Computed values

We ran diffusion Monte Carlo on cohesion (with LDA's fixed nodes, against r2SCAN+rVV10) on ilmenite sodium metaantimonate and found that its diffusion Monte Carlo correction to the cohesive energy is -0.01 eV atom⁻¹.
When ScNiPtZn (I-4m2) is calculated with r²SCAN, the unscreened plasma energy of the conduction electrons is 5.05 eV, the minimum principal-axis bare plasma energy ħω_p,min is 3.51 eV, the energy of the lowest-lying plasmon is 13.54 eV, the localized surface plasmon resonance quality factor −ε_1/ε_2 at 633 nm is 0.20, the solar energy absorption of an opaque layer is 40 % and the luminous transmittance T_lum for a 10 nm thin film is 26 %.
We ran HSE on the Na–vacancy complex (NaZn–VZn) in wurtzite zinc monoxide and found that its (2−/3−) level relative to the valence band maximum is 1.83 eV and its (2−/3−) level's depth below the conduction band minimum is 0.71 eV.
We ran r²SCAN on Ca5Pd2Bi (I4/mcm) and found that its heat of formation is -0.72 eV atom⁻¹.
We ran r2SCAN+U on BaMgNiF₇ (barium magnesium nickel fluoride) (P2₁/c, no. 14) and found that its μ_Ni is 0.91 Bohr magnetons.
We ran r²SCAN on YScPtCu intermetallic (Amm2, no. 38) and found that its Y-site V_zz is -3.81 ×10²¹ V/m², its Y quadrupolar asymmetry parameter η_Q is 0.08, its Sc-site V_zz is 1.96 ×10²¹ V/m², its Sc quadrupolar asymmetry parameter η_Q is 0.07, its modulus of the scandium nuclear quadrupole coupling e²Qq/h is 10.4 MHz and its max. NQR freq. (Sc) is 2.23 MHz.
We ran r2SCAN+rVV10 on CsFeScTe₃ (cesium iron scandium telluride) (P2₁/m, no. 11) and found that its electron effective mass m_e* along the b direction is 2.0 mₑ and its m_e* (7° from [101]) is 14 mₑ.
When NaLi₂PuCl₆ (sodium lithium plutonium chloride) (R3, no. 146) is calculated with r2SCAN+U, the heat of formation is -2.20 eV atom⁻¹.
When rhombohedral Cs₂O(0001) covered by monoclinic CaGa₄O₇(100) is calculated with r2SCAN+rVV10 with HSE06 band edges, the valence-band offset (CaGa₄O₇ minus Cs₂O) is -3.46 eV and the conduction-band offset (CaGa₄O₇ minus Cs₂O) is -1.25 eV.
We ran r2SCAN+rVV10 shifted to the HSE06 gap on Ba₂CdSe₃ (barium cadmium selenide) (Pnma, no. 62) and found that its refractive index n along [100] at λ = 589 nm is 2.54, its refractive index at 589 nm for light polarized along b is 2.56 and its refractive index at 589 nm for light polarized along c is 2.53.
When Cs₃SnTe₃ (cesium tin telluride) (C2/c, no. 15) is calculated with r2SCAN+rVV10 shifted to the HSE06 gap, the calculated onset energy in excess of the band gap E_g is 0.08 eV, the direct optical absorption onset E_onset at 10 μm⁻¹ is 2.09 eV, the direct-transition absorption coefficient α(589 nm) is 11 per μm and the ideal solar cell efficiency for a 0.5 μm thick absorber with direct absorption only is 22.9 %.
When Pmmm KAuO2(010) on P-4m2 CdZnTe2(112) [zincblende (110)] is calculated with r2SCAN+rVV10, the work of separation is 0.295 J m⁻², the minimum interfacial distance is 2.34 Å and the interface dipole Δ is -1.43 eV.
When Pd₄CuAs₂ (palladium copper arsenide) (P4/mmm, no. 123) is calculated with r²SCAN, the reflectance at 450 nm is 47 %, the reflectance at 550 nm is 49 %, the reflectance at 633 nm is 55 % and the reflectance at 650 nm is 56 %.
We ran mTASK on MgYSn₂ intermetallic (I-42m, no. 121) and found that its DOS near E_F (about ±0.4 eV) is 0.176 states/eV per atom.
We ran GGA-PBEsol on Ba₂O(SeO₄) (P2₁/c, no. 14) and found that its G is 20 GPa and its Young's modulus E is 52 GPa.
We ran HSE on scheelite-type SrMoO4 (I41/a) and found that its calculated bandgap is 5.22 eV.
When CaPdUO₆ (calcium palladium uranium oxide) (P-31c, no. 163) is calculated with r²SCAN, the calculated minimum direct band gap is 1.83 eV and the calculated electronic band gap E_g with SOC included is 1.51 eV.
We ran r²SCAN on V5Mn4P4 (I4/m) and found that its ρλ along the worst axis is 28.2 ×10⁻¹⁶ Ω m².
When Hf at the Ta position (HfTa) in TaRhCo₄ intermetallic (F-43m, no. 216) (1 in 4) is calculated with r²SCAN, the DOS near E_F (about ±0.4 eV) is 1.018 states/eV per atom, the spin polarization near the Fermi level is -58.34 %, the M_tot per cell is 28.55 Bohr magnetons and the maximum atom-resolved spin moment is 1.870 Bohr magnetons.
We ran r2SCAN+rVV10 on Ba2SiP3 (Cmce) and found that its avg. Bader charge (Ba) is 1.37 e, its avg. Bader charge (Si) is 1.80 e and its avg. Bader charge (P) is -1.51 e.
We ran optB86b-vdW on thallium monofluoride (TlF) (Fm-3m, no. 225) and found that its calculated bandgap is 2.09 eV.
When CaHfSb (calcium hafnium antimonide) (P4/nmm, no. 129) is calculated with GGA-PBEsol, the lowest zone-center optical phonon frequency (negative if imaginary) is 90.52 1/cm, the phonon-limited in-plane resistivity ρ_ab at room temperature is 16.58 micro-ohm cm, the c-axis resistivity due to electron-phonon scattering at room temperature is 189.7 micro-ohm cm, the λ_e-ph is 0.175 and the electron mean free path at room temperature is 16.34 nm.
When a vacancy of Hf next to interstitial H in HfO2 (Pca21) is calculated with r²SCAN (remark: v_Hf can rearrange into a lower defect), the E_b ((V_Hf–Hᵢ)′ formed from V_Hf′′ + Hᵢ•, isolated defects minus complex) is 1.83 eV.
We ran HSE on a (110)-oriented surface of TaNb₂W₃ intermetallic (P4/mmm, no. 123) (6.8 Å film) and found that its work function φ is 4.83 eV.